According to r2SCAN+rVV10 with HSE06 band edges, Al replacing Ti (AlTi) in TiSnO3 [P21/m] has a transition level above valence band (+1/0) of 0.54 eV, a transition level below conduction band (+1/0) of 2.55 eV, a transition level above valence band (0/-1) of 0.59 eV and a transition level below conduction band (0/-1) of 2.49 eV. According to HSE06 hybrid DFT, the Zn self-interstitial (Zn(i)) in Zn3BeSe4 [I-42m] has a transition level above valence band (+2/+1) of 2.10 eV, a transition level below conduction band (+2/+1) of 0.88 eV, a transition level above valence band (+1/0) of 2.16 eV and a transition level below conduction band (+1/0) of 0.81 eV. At the DD-RSH-CAM level, Mg replacing Y (MgY) in YBiO4 [P2/c] (remark: further charges may be stable) shows a transition level above valence band (+3/+2) of 1.74 eV, a transition level below conduction band (+3/+2) of 1.30 eV, a transition level above valence band (+2/-1) of 1.75 eV and a transition level below conduction band (+2/-1) of 1.29 eV. At the DD-RSH-CAM level, As vacancy in chalcopyrite MgSiAs2 [I-42d] shows a transition level above valence band (0/-1) of 1.16 eV and a transition level below conduction band (0/-1) of 0.76 eV. According to HSE06 hybrid DFT, N vacancy in SrSiN2 [P21/c] (site 4e at 0.29 0.09 0.92) (remark: further charges may be stable) has a transition level above valence band (+3/+2) of 0.28 eV, a transition level below conduction band (+3/+2) of 3.79 eV, a transition level above valence band (+2/+1) of 0.51 eV, a transition level below conduction band (+2/+1) of 3.57 eV, a transition level above valence band (+1/-1) of 3.06 eV and a transition level below conduction band (+1/-1) of 1.01 eV. At the HSE06 hybrid DFT level, the F self-interstitial (F(i)) in ZrF4 [P21/c] shows a transition level above valence band (+1/0) of 1.39 eV, a transition level below conduction band (+1/0) of 6.45 eV, a transition level above valence band (0/-1) of 2.39 eV and a transition level below conduction band (0/-1) of 5.45 eV. According to HSE06 hybrid DFT, a Ho-for-Pd substitution in PdBaTeO6 [P312] (remark: further charges may be stable; 4f levels left out) has a transition level above valence band (0/-1) of 0.67 eV and a transition level below conduction band (0/-1) of 2.64 eV. According to HSE06 hybrid DFT, interstitial H in K4(H2P2O7)2·H2O [C2/c] has a transition level above valence band (+1/-1) of 4.28 eV and a transition level below conduction band (+1/-1) of 2.83 eV. At the r2SCAN with HSE06 band edges level, the O self-interstitial (O(i)) in normal spinel Mg2TiO4 [Fd-3m] shows a transition level above valence band (+2/+1) of 0.68 eV, a transition level below conduction band (+2/+1) of 5.62 eV, a transition level above valence band (+1/0) of 1.39 eV, a transition level below conduction band (+1/0) of 4.91 eV, a transition level above valence band (-1/-2) of 3.87 eV and a transition level below conduction band (-1/-2) of 2.43 eV. According to r2SCAN with HSE06 band edges, the O vacancy (VO) in hexagonal BaAl2O4 [P63] (6c position, (x, y, z) = (0.18, 0.68, 0.74)) (remark: further charges may be stable) has a transition level above valence band (+2/0) of 3.07 eV and a transition level below conduction band (+2/0) of 2.73 eV. According to r2SCAN with HSE06 band edges, the Ho self-interstitial (Ho(i)) in M-HoTaO4 (remark: 4f levels left out) has a transition level above valence band (+3/+2) of 3.74 eV, a transition level below conduction band (+3/+2) of 1.97 eV, a transition level above valence band (+2/+1) of 4.12 eV and a transition level below conduction band (+2/+1) of 1.60 eV. At the HSE06 hybrid DFT level, Mg replacing In (MgIn) in CuInSeS [Cc] shows a transition level above valence band (0/-1) of 0.05 eV and a transition level below conduction band (0/-1) of 0.95 eV. At the HSE06 hybrid DFT level, the S vacancy (VS) in GaPSeS3 [P1] (Wyckoff site 1a, x = 0.36, y = 0.86, z = 0.26) shows a transition level above valence band (-1/-2) of 2.52 eV and a transition level below conduction band (-1/-2) of 0.62 eV. At the HSE06 hybrid DFT level, In replacing Zn (InZn) in Rb2ZnH4 [Pnma] (remark: further charges may be stable) shows a transition level above valence band (+1/-1) of 3.88 eV and a transition level below conduction band (+1/-1) of 1.31 eV. Experiment gives BN (cubic, F-43m) a defect level above the valence band of 0.23 eV (single crystal, for Be, 298 to 873 K, acceptor, activation energy from resistance slope, resistance vs temperature). At the HSE06 hybrid DFT level, Be replacing B (BeB) in h-BN [P63/mmc] (remark: further charges may be stable) shows a transition level above valence band (0/-1) of 0.85 eV and a transition level below conduction band (0/-1) of 4.67 eV. According to HSE06 hybrid DFT, a substitutional F impurity (FTe) in Te-I has a transition level above valence band (+1/0) of 0.26 eV and a transition level above valence band (0/-1) of 0.29 eV. At the HSE06 hybrid DFT level, F on Te's site in BiInTeS2 [P21/m] shows a transition level above valence band (+1/-1) of 1.31 eV and a transition level below conduction band (+1/-1) of 0.30 eV. At the HSE06 hybrid DFT level, the As vacancy (VAs) in CdSiAsP [I212121] shows a transition level above valence band (0/-1) of 0.84 eV and a transition level below conduction band (0/-1) of 1.01 eV. According to DD-RSH-CAM, the H interstitial (H(i)) in Zr3O3N2 [Cm] has a transition level above valence band (+1/-1) of 3.44 eV and a transition level below conduction band (+1/-1) of 1.15 eV. At the r2SCAN meta-GGA level, a defect pair of a substitutional Se impurity and a substitutional B impurity (SeSi–BSi) in Si shows a transition level above valence band (+1/0) of 0.54 eV. According to HSE06 hybrid DFT, F on O's site in ZnAlON [Pmc21] has a transition level above valence band (+1/0) of 3.40 eV and a transition level below conduction band (+1/0) of 0.05 eV. According to HSE06 hybrid DFT, the H interstitial (H(i)) in chalcopyrite In0.5Al0.5As [I-42d] has a transition level above valence band (+1/-1) of 1.06 eV and a transition level below conduction band (+1/-1) of 0.58 eV. According to PBE0, a defect pair of Cl replacing O and Ca replacing Al (ClO–CaAl) in α-Al2O3 (remark: Ca_Al–Cl_O(-2) has rearranged away from the named sites; the host may rearrange around Ca_Al–Cl_O(-2); at or just beyond a band edge in HSE06) has a transition level above valence band (0/-2) of 8.55 eV and a transition level below conduction band (0/-2) of 0.31 eV. At the HSE06 hybrid DFT level, interstitial Be in ZnBeSe2 [I-42d] shows a transition level above valence band (+2/0) of 2.44 eV, a transition level below conduction band (+2/0) of 1.17 eV, a transition level above valence band (0/-1) of 3.06 eV, a transition level below conduction band (0/-1) of 0.55 eV, a transition level above valence band (-1/-2) of 3.09 eV and a transition level below conduction band (-1/-2) of 0.52 eV. At the r2SCAN with HSE06 band edges level, Hg on Cu's site in Cu2HgO4 [I41/a] shows a transition level above valence band (+1/0) of 1.15 eV and a transition level below conduction band (+1/0) of 0.46 eV. At the HSE06 hybrid DFT level, a defect pair of C replacing N and B replacing Al (CN–BAl) in AlN (remark: B_Al–C_N(+5) has rearranged away from the named sites; B_Al–C_N(+5) may not be converged; B_Al–C_N(+3) has rearranged away from the named sites) shows a transition level above valence band (+5/+3) of 0.49 eV and a transition level below conduction band (+5/+3) of 5.10 eV. Measurements on GaAs (F-43m) find a defect level below the conduction band of 0.00587 eV (for Se, donor). Measurements on GaAs (zincblende, F-43m) find a defect level below the conduction band of 0.0059 eV (for Se, donor). According to r2SCAN with HSE06 band edges, Se replacing As (SeAs) in wurtzite GaAs has a transition level above valence band (+1/0) of 1.34 eV and a transition level below conduction band (+1/0) of 0.01 eV. According to r2SCAN+rVV10 with HSE06 band edges, the H interstitial (H(i)) in CdGaSbS [R3m] has a transition level above valence band (+1/-1) of 0.57 eV and a transition level below conduction band (+1/-1) of 0.34 eV. According to r2SCAN+rVV10 with HSE06 band edges, F replacing Te (FTe) in KLaTe2 [R-3m] has a transition level above valence band (+1/0) of 2.14 eV and a transition level below conduction band (+1/0) of 0.06 eV. At the r2SCAN with HSE06 band edges level, Sc on Ta's site in B-Ta2O5 [C2/c] (remark: further charges may be stable) shows a transition level above valence band (0/-1) of 0.93 eV, a transition level below conduction band (0/-1) of 3.76 eV, a transition level above valence band (-1/-2) of 1.15 eV and a transition level below conduction band (-1/-2) of 3.54 eV. At the DD-RSH-CAM level, antisite Cu on the Hg sublattice (CuHg) in stannite Cu2HgSiTe4 shows a transition level above valence band (0/-1) of 0.02 eV. According to r2SCAN with HSE06 band edges, Cl replacing O (ClO) in TiGeO4 [P21/c] (site multiplicity 4, Wyckoff letter e, coordinates 0.35 0.7 0.66) (remark: further charges may be stable) has a transition level above valence band (+1/0) of 3.13 eV and a transition level below conduction band (+1/0) of 0.09 eV.